Calculated properties

r²SCAN run on alpha-Al2O3 (R-3c), partner: Ag(111) finished: r2SCAN work of adhesion to Ag(111) = 0.56 J/m^2